{"compound": "amorphous Hf78La22 oxynitride with 44% N", "method": "r²SCAN+rVV10", "remark": "a learned potential made the glass", "volumetric mass density [g/cm^3]": 8.893, "tensile modulus [GPa]": 131.108, "avg. CN of cations": 5.928, "average bond length [Å]": 2.230, "formation energy relative to the pure elements [eV atom⁻¹]": -2.812}
{"compound": "amorphous Fe71B21Si8", "method": "r²SCAN", "remark": "a learned potential made the glass", "volumetric mass density [g/cm^3]": 7.015, "mean number of nearest neighbours": 11.95, "average bond length [Å]": 2.455, "formation energy relative to the pure elements [eV atom⁻¹]": -0.022}